Simulation summary

LaMn3Ga4O12 (Im-3)
functional: r²SCAN+U
bulk modulus K: 212 GPa

In(NO3)3 (Cc), hole carriers
functional: HSE06 with spin–orbit coupling
remark: The holes are so heavy that they may hop rather than move in bands, which the calculation assumes
absolute Seebeck coefficient S(T = 300 K) at doping level N = 1e+18 cm⁻³: 738 μV K⁻¹
absolute Seebeck coefficient S(T = 300 K) at doping level N = 1e+19 cm⁻³: 540 μV K⁻¹
absolute Seebeck coefficient S(T = 300 K) at doping level N = 1e+20 cm⁻³: 341 μV K⁻¹
absolute Seebeck coefficient S(T = 300 K) at doping level N = 1e+21 cm⁻³: 131 μV K⁻¹

Y6BiP2S3 (C2/m)
functional: r2SCAN
CIE 1976 lightness: 54
a*: -3
b* coordinate in CIELAB colour space: -9
colour coordinate C* (CIELAB): 9

BaSc2TiReRuGe (P4/nmm)
functional: r2SCAN
V/N: 21 Å³/atom

AgP3Se6 (C2), electrons
functional: r²SCAN with spin–orbit coupling
remark: The undoped crystal's own electrons and holes change the coefficient by 10 μV/K or more up to 10¹⁸ per cm³ at 900 K, and the second set's often at heavier doping and lower temperature too. Those values hang on the gap, and on giving electrons and holes the same relaxation time. r2SCAN usually makes a gap too narrow. HSE06 gives these bands a gap of 1.38 eV
(PF/τ)_max (300 K): 6.7 ×10¹⁰ W/(m K² s)
(PF/τ)_max (600 K): 19 ×10¹⁰ W/(m K² s)
(PF/τ)_max (900 K): 29 ×10¹⁰ W/(m K² s)

NaCdI3 (sodium cadmium iodide) (R-3), under biaxial strain of -1% in the (0001) plane
functional: HSE06
remark: doubtful
harmonic mean of the directional hole effective masses: 0.933 m₀

cubic Rb2S
functional: r²SCAN+rVV10
vibrational Helmholtz energy A_vib at 50 K: 17 meV per atom
vibrational Helmholtz energy A_vib at 100 K: 9 meV per atom
vibrational Helmholtz energy A_vib at 200 K: -22 meV per atom
vibrational Helmholtz energy A_vib at 298 K: -65 meV per atom
vibrational Helmholtz energy A_vib at 600 K: -240 meV per atom
vibrational Helmholtz energy A_vib at 1000 K: -533 meV per atom

GdUH2I4 (P-6m2), T/K = 600
functional: r²SCAN+rVV10
cutoff frequency for 50% of the phonon heat transport: 43 1/cm
cutoff frequency for 90% of the phonon heat transport: 82 1/cm

Ba2UPuO6 (barium uranium plutonium oxide) (I4/m)
functional: r²SCAN+U shifted to the HSE06 gap
n_o(589 nm): 2.23
refractive index n_c at 589 nm: 2.25

Y6Mg5Sn intermetallic (Cmmm)
functional: r2SCAN
elastic constant C11: 103 GPa
elastic constant C12: 3.8 GPa
elastic constant C13: 40.1 GPa
elastic constant C22: 101 GPa
elastic constant C23: 38.9 GPa
elastic constant C33: 66.9 GPa

CsPb2F7 (Cmmm)
functional: r2SCAN
average Cs Bader charge: 0.94 e
average Pb Bader charge: 2.04 e
average F Bader charge: -0.72 e

Cu3ZnCr8Se16 (R3m)
functional: r2SCAN
remark: without LO-TO splitting
top zone-centre optical mode: 283 1/cm

HgCl2 (mercury chloride) (Pnma)
functional: HSE06+D3
enthalpy of formation: -0.8 eV per atom
measured: formation enthalpy -224.3 kJ/mol, or -0.7749 eV/atom (298.15 K)

Y5Sn2Ge2 (yttrium tin germanide) (Cmce)
functional: r2SCAN
Y 4d electron count per atom (filled states): 2.0
centroid of the occupied Y 4d PDOS (E_F = 0): -1.86 eV
Sn 5s electron count per atom (filled states): 1.4
centroid of the occupied Sn 5s PDOS (E_F = 0): -7.08 eV
Sn 5p electron count per atom (filled states): 3.2
centroid of the occupied Sn 5p PDOS (E_F = 0): -1.62 eV

Pb3Si4C3 (R3m)
functional: PET-OMat-S (machine-learned potential)
V/N: 21 Å³/atom

InF2 (indium fluoride) (C2/c)
functional: r2SCAN
mean In Bader volume: 19.4 Å3
mean F Bader volume: 15.0 Å3